First-principles data

DFT (PBE) run on Rb₂S₃ (Cmc2₁) finished: unit-cell volume (20 atoms) = 642.4 Å³
r2SCAN meta-GGA run on Pd₂PtAl (P4/mmm) finished: cell volume V (4 atoms) = 58.38 Å³